With DFT-HSE06, we obtain for PtRhSnO6 (P4_2nm) a calculated band gap of 1.42 eV.

With DFT-HSE06, we obtain for Y3AgZn3Si2 (P-62m) a calculated band gap of 0.00 eV.

With DFT-HSE06, we obtain for AgCuF6 (P312) (sheared by +1.2% between the [11-20] and [1-100] axes) a calculated band gap of 2.25 eV.

Calculations on cubic CaSiO3 perovskite (Pm-3m) with WC yield a calculated band gap of 3.94 eV.

With DFT-r2SCAN, we obtain for CuBe4 (I-4) a calculated band gap of 0.00 eV.

With DFT-HSE06, we obtain for Sb (Imm2) a calculated band gap of 0.00 eV. Measurements on Sb (amorphous) find a band gap of 0.1 eV.

With DFT-HSE06, we obtain for CaZnSi2N4 (I-4) a calculated band gap of 4.13 eV.

Calculations on Cs6Ho21S34Cl (C2/m) with DFT-HSE06 (remark: 4f levels left out) yield a calculated band gap of 2.76 eV.

Calculations on CsPbF3 (caesium lead fluoride) (Amm2) with DFT-HSE06 yield a calculated band gap of 4.37 eV.

With DFT-HSE06, we obtain for Sr2SnF8 (Cm) a calculated band gap of 6.70 eV.

With DFT-HSE06, we obtain for Cs2PuI2Cl4 (C2/m) a calculated band gap of 1.91 eV.

With EV93, we obtain for InAl2GaP2Sb2 (P1) a calculated band gap of 1.39 eV.

With DFT-HSE06, we obtain for RbBaZn2F8 (I-4) a calculated band gap of 0.00 eV.

Calculations on Ba2GdUO6 (C2/m) with DFT-HSE06 yield a calculated band gap of 3.85 eV.

Calculations on Nd2NiO4 (Cmce) with DFT-HSE06 (remark: 4f levels left out) yield a calculated band gap of 3.68 eV.

With PBEsol+D3, we obtain for vacancy-ordered double perovskite Rb2SeBr6 (Fm-3m) a calculated band gap of 1.75 eV.